clinopyroxene magnesium metagermanate (C2/c) | DFT (r2SCAN) | bulk modulus divided by modulus of rigidity 1.72 | longitudinal sound velocity 7.15 km s⁻¹ | vt 4.09 km s⁻¹ | Debye velocity 4.55 km s⁻¹ | θD 611 K | glass limit of κ_lat 1.7 W m-1 K-1; vs lab value: MgGeO3 (ilmenite structure, R-3): longitudinal speed of sound 7.97 km/s (polycrystal), transverse speed of sound 4.21 km/s (polycrystal)
hexagonal YGaO3 (P63cm), Zn substituting for Ga, 1 in 6 | DFT (LDA) | theoretical largest energy gap near the Fermi level 2.767 eV | theoretical energy gap between occupied and unoccupied states 0.207 eV
cubic AuSr2As (Fm-3m) | r2SCAN+rVV10 | ΔE_hull 37 meV/atom | atomization energy per atom 3.79 eV atom⁻¹ | calculated density 6.87 g/cm³ | ΔEf with SOC -1.083 eV atom⁻¹
CrN (P63/mmc) | DFT (r2SCAN) | net magnetic moment μ 0.0 Bohr magnetons per atom
TiNb3N4 (Pm-3m) | DFT (r2SCAN) | rigidity modulus 147.5 GPa | Young modulus 383 GPa
Pm-3m Ba3SnO(100)/Cmc2_1 K2Se3(010) interface | r2SCAN+rVV10 with HSE06 band edges (remark: this method failed a lab check: a barrier's change between two metals on one substrate) | Ec − EF at the interface 0.77 eV | EF − Ev at the interface 0.72 eV
monoclinic NiLi2Br5 (Cm), +1.6% biaxial strain in (010), no Poisson relaxation | DFT-PBEsol | avg. NN distance rNN 2.450 Å | minimum first-shell coordination distance d_min of Li 2.618 Å | maximum distance from Li to its first-shell neighbors 2.665 Å
orthorhombic Al6W (Cmcm) | r2SCAN+rVV10 | atomic volume 17 Å³ per atom
BaLaFeAsO6 (Cm) | DFT-PBEsol | net magnetic moment μ 0.4 Bohr magnetons per atom
trigonal SrSnAs2O8 (P-3) | r2SCAN+SOC | spin-orbit-induced spin splitting in the valence band 0.00 meV | spin-splitting parameter α of the valence band 0.00 eV Å | spin splitting ΔCB 0.00 meV | conduction-band spin-splitting constant α 0.00 eV Å
monoclinic rubidium hydrogen sulfate (P2_1/c) | DFT (r2SCAN) | ΔE(VB1–VB2) 0.00 eV
tetragonal PZT 50/50 (P4mm) | DFT (r2SCAN) | largest component of the Pockels tensor 28.9 pm/V | maximum electro-optic figure of merit n³r 396 pm/V | maximum electro-optic figure of merit n³r/ε (ε along the field) 6.07 pm/V
tetragonal Sc2Ba3O5I2 (I4/mmm) | r2SCAN+rVV10 | minimum Sc–O interatomic distance 1.96 Å | minimum Ba–O interatomic distance 2.70 Å | minimum Ba–I interatomic distance 3.45 Å
B2 ZrRu (Pm-3m) | DFT (r2SCAN) | mean Bader effective charge QB of Zr 1.55 e | mean Bader effective charge QB of Ru -1.55 e
orthorhombic SnNaKS3 (Pnma) | DFT (r2SCAN) | heat of formation -1.0 eV atom⁻¹
monoclinic AlTlGeS3 (P2_1/m), sulfur on the germanium site, defect formation energy minimized over growth conditions | r2SCAN with HSE06 band edges | formation energy in the 0 charge state with the Fermi level at the valence band maximum 1.86 eV | formation energy in the -1 charge state with the Fermi level at the valence band maximum 1.88 eV | formation energy in the -2 charge state with the Fermi level at the valence band maximum 1.93 eV
tetragonal PtRh2Nb3 (P4/mmm) | DFT (r2SCAN) | minimum Nb–Rh interatomic distance 2.78 Å | smallest platinum–platinum separation d_min 2.83 Å
a-Ga2O3, substitutional germanium impurity at the gallium site, site-to-site average | hybrid DFT (HSE06) (remark: this method failed its lab check; a learned potential made the glass) | effective electron–electron correlation energy U (charge state 0) -0.81 eV
cubic ZnTcHf2 (Fm-3m), (111) surface | DFT (r2SCAN) | work function φ 3.6 eV
monoclinic YAgRbBr5 (C2/c) | r2SCAN+rVV10 | effective mass of holes at 17° to the a-axis 1.4 m_e | valence-band hole effective mass at an angle of 17° to the reciprocal axis c* 2.7 m_e | hole effective mass along [010] 2.9 m_e
Ga2Al3P3As2 (R3m) | MACE-MPA-0 (machine-learned potential) | heat of formation -0.5 eV atom⁻¹
monoclinic tin(II) phenylphosphonate (Cc) | r2SCAN and r2SCAN+rVV10 | high-frequency relative permittivity 3.13 | ionic part of the relative permittivity 1.67 | refraction index 1.77 | birefringence magnitude 0.125 | sub-bandgap reflectance 0.077 | electronic polarizability 18.2 Å³ per formula unit
tetragonal ScYTe (P4/nmm) | HSE12 (remark: doubtful: the average over energy may be far from the value at the Fermi level itself, and can even change the other way) | density of electronic states g(E) within roughly 0.2 eV on either side of the Fermi level 0.631 states/eV per atom
monoclinic Np2CeNa3Te6 (C2/m) | r2SCAN+rVV10 | effective mass of electrons in the [10−1] direction 1.9 m_e | effective mass of electrons in the [101] direction 3.3 m_e | me* along b 3.3 m_e